BaHF [No. 62] by vdW-DF-cx → total magnetic moment 0.00 μB/formula unit
InNbO₃ [No. 148] by HSE → total magnetic moment 0.00 μB/formula unit
HfZrV2N4 [P3m1] by mBEEF (remark: another spin order may be lower) → total magnetic moment 1.64 μB/formula unit
SmCo₂Ge₂ [No. 139] by r²SCAN (remark: 4f moments left out) → total magnetic moment 0.00 μB/formula unit